DFT results

r2SCAN+rVV10 run on Fm-3m LaS(100) on Pm-3m Ti3AlC(100) finished: work of separation = 1.95 J/m^2, shortest nearest-neighbour distance across the interface = 2.56 angstrom, contact potential difference (CPD) = -1.72 eV
r2SCAN+rVV10 run on Fm3̄m Tl₂PtCl₆(111) on a Fm3̄m HfO₂(111) substrate finished: work of separation = 0.452 J/m^2, shortest nearest-neighbour distance across the interface = 3.05 angstrom, interfacial dipole shift = -0.508 eV
r2SCAN+rVV10 run on Fm3̄m GeTe(110) on a Fd3̄m La₂Zr₂O₇(110) substrate finished: work of separation = 0.52 J/m^2, shortest nearest-neighbour distance across the interface = 1.83 angstrom, interfacial dipole shift = 1.31 eV
r2SCAN+rVV10 run on Fm3̄m LiF(100) on a Pm3̄m LaAlO₃(110) substrate finished: work of separation = 0.551 J/m^2, shortest nearest-neighbour distance across the interface = 1.90 angstrom, interfacial dipole shift = -0.801 eV
r2SCAN+rVV10 run on I4₁/amd Mo₂N(001) on a Pnma NiSi(111) substrate finished: work of separation = 3.38 J/m^2, shortest nearest-neighbour distance across the interface = 1.85 angstrom, contact potential difference (CPD) = -0.930 eV
r2SCAN+rVV10 run on P4₂/n Zr₃Ge(110) on a Pm3̄m MgPd(110) substrate finished: work of separation = 2.98 J/m^2, shortest nearest-neighbour distance across the interface = 2.65 angstrom, contact potential difference (CPD) = -0.44 eV
r2SCAN+rVV10 run on P3̄m1 Ag₂BaS₂(0001) on a R3̄m TlSbTe₂(0001) substrate finished: work of separation = 0.68 J/m^2, shortest nearest-neighbour distance across the interface = 2.80 angstrom, interfacial dipole shift = 0.58 eV
r2SCAN+rVV10 run on Pnma TiSi(001) on F-43m ZnTe(110) (remark: this method failed a lab check: work of separation) finished: work of separation = 0.942 J/m^2
r2SCAN+rVV10 run on tetragonal zirconia-structured HfO₂(001) with a Rh(001) overlayer (remark: this method failed a lab check: a work of adhesion's change between two substrates) finished: work of separation = 1.75 J/m^2, interfacial work of adhesion (bounded above by 2γ of the metal) = 1.75 J/m^2, Young contact angle θY = 116 deg
r2SCAN+rVV10 run on P3̄m1 HfSe₂(0001) on a Cmcm Al₂TiO₅(010) substrate, coincidence cell 3 finished: work of separation = 0.315 J/m^2, shortest nearest-neighbour distance across the interface = 3.00 angstrom, interfacial dipole shift = -0.155 eV
r2SCAN+rVV10 run on P6₃/mmc Ru(101̄1) on a Cmcm ZrSi₂(010) substrate finished: work of separation = 5.84 J/m^2, shortest nearest-neighbour distance across the interface = 2.34 angstrom, contact potential difference (CPD) = -0.41 eV
r2SCAN+rVV10 run on P4̄m2 InGaSb₂(100) [zincblende (110)] on a R3m BaTiO₃(112̄0) substrate finished: work of separation = 0.60 J/m^2, shortest nearest-neighbour distance across the interface = 1.87 angstrom, interfacial dipole shift = 0.69 eV
r2SCAN+rVV10 run on R3̄m NaHoS₂(101̄4) on a Fm3̄m SrS(100) substrate finished: work of separation = 0.427 J/m^2, shortest nearest-neighbour distance across the interface = 2.88 angstrom, interfacial dipole shift = 0.269 eV
r2SCAN+rVV10 run on B-terminated ZrB₂(0001) with a CuZn(110) overlayer finished: work of separation = 3.77 J/m^2, interfacial work of adhesion (bounded above by 2γ of the metal) = 3.23 J/m^2, Young contact angle θY = 0 deg, interlayer distance at the interface = 1.84 angstrom
r2SCAN+rVV10 run on bilayer Nb₂Se (remark: this method failed a lab check: work of separation) finished: work of separation = 0.541 J/m^2
r2SCAN+rVV10 run on P6₃mc InN(112̄0) on a F4̄3m VFeSb(110) substrate finished: work of separation = 2.39 J/m^2, shortest nearest-neighbour distance across the interface = 1.78 angstrom, interfacial dipole shift = 0.35 eV
r2SCAN+rVV10 run on Pm3̄m TiIr₃(111) on a Fm3̄m Pt(111) substrate finished: work of separation = 5.33 J/m^2, shortest nearest-neighbour distance across the interface = 2.70 angstrom, contact potential difference (CPD) = -0.85 eV
r2SCAN+rVV10 run on Ga(010) on W2B(101) (CuAl2 structure) finished: work of separation = 3.61 J/m^2, interfacial work of adhesion (bounded above by 2γ of the metal) = 2.64 J/m^2, Young contact angle θY = 0 deg, interlayer distance at the interface = 1.38 angstrom
r2SCAN+rVV10 run on I4/mmm Sr₂TiO₄(110) on an Ibam Ba₂ZnSb₂(010) substrate finished: work of separation = 0.761 J/m^2, shortest nearest-neighbour distance across the interface = 2.52 angstrom, interfacial dipole shift = 0.240 eV
r2SCAN+rVV10 run on ZrC(110) with a Ru(0001) overlayer finished: work of separation = 4.97 J/m^2, interfacial work of adhesion (bounded above by 2γ of the metal) = 4.97 J/m^2, interlayer distance at the interface = 1.57 angstrom
r2SCAN+rVV10 run on P3̄1m PbSb₂O₆(101̄2) on a F4̄3m GaP(100) substrate finished: work of separation = 1.72 J/m^2, shortest nearest-neighbour distance across the interface = 1.84 angstrom, interfacial dipole shift = 0.42 eV
r2SCAN+rVV10 run on P4/nmm SnO(001) on P-3m1 MgO2H2(0001) finished: work of separation = 0.21 J/m^2, shortest nearest-neighbour distance across the interface = 2.83 angstrom, interfacial dipole shift = 0.10 eV
r2SCAN+rVV10 run on R3̄m RbTmO₂(0001) on a R3̄m TlErS₂(0001) substrate finished: work of separation = 0.14 J/m^2, shortest nearest-neighbour distance across the interface = 3.51 angstrom, interfacial dipole shift = -0.96 eV
r2SCAN+rVV10 run on CaWO₄(001) with a Pd(111) overlayer (remark: this method failed a lab check: a work of adhesion's change between two substrates) finished: work of separation = 0.70 J/m^2, interfacial work of adhesion (bounded above by 2γ of the metal) = 0.70 J/m^2, Young contact angle θY = 129 deg
r2SCAN+rVV10 run on Pnnm RuAs₂(010) on a R3m InSe(0001) substrate finished: work of separation = 0.26 J/m^2, shortest nearest-neighbour distance across the interface = 3.25 angstrom, interfacial dipole shift = 0.06 eV
r2SCAN+rVV10 run on Pnma LaGaO3(110) on P63mc BeO(0001)A finished: work of separation = 2.45 J/m^2, shortest nearest-neighbour distance across the interface = 1.50 angstrom, interfacial dipole shift = 0.664 eV
r2SCAN+rVV10 run on Fddd Sc₂S₃(001) on a Fd3̄m Ca₂Nb₂O₇(110) substrate finished: work of separation = 0.743 J/m^2, shortest nearest-neighbour distance across the interface = 2.16 angstrom, interfacial dipole shift = 0.850 eV
r2SCAN+rVV10 run on P63/mmc BN(0001) on Fm-3m K2PdCl6(111) finished: work of separation = 0.290 J/m^2, shortest nearest-neighbour distance across the interface = 3.31 angstrom, interfacial dipole shift = -0.227 eV
r2SCAN+rVV10 run on P-3m1 MgBr2(0001) on P-4m2 AlInP2(112) [zincblende (110)] finished: work of separation = 0.177 J/m^2, shortest nearest-neighbour distance across the interface = 3.61 angstrom, interfacial dipole shift = -0.131 eV
r2SCAN+rVV10 run on I4₁md TaAs(001) on a Fd3̄m MgCu₂(111) substrate, coincidence cell 4 finished: work of separation = 1.62 J/m^2, shortest nearest-neighbour distance across the interface = 2.45 angstrom, contact potential difference (CPD) = -0.0953 eV
r2SCAN+rVV10 run on Pbcn BiVO₄(010) on a Pbca HfO₂(010) substrate finished: work of separation = 2.10 J/m^2, shortest nearest-neighbour distance across the interface = 2.12 angstrom, interfacial dipole shift = -0.0931 eV
r2SCAN+rVV10 run on P-3m1 CaCd2P2(0001) on P-3m1 SnSe2(0001) finished: work of separation = 0.44 J/m^2, shortest nearest-neighbour distance across the interface = 2.94 angstrom, interfacial dipole shift = -0.86 eV